Simulation summary

According to r²SCAN+U, FeMgSr2O6 in Fm-3m has a net magnetization of 0.40 T and a DOS spin polarization at E_F of -100 %.
According to HSE06 hybrid DFT, Mg2ZnS3 in Cmc21 has a calculated band gap of 4.19 eV.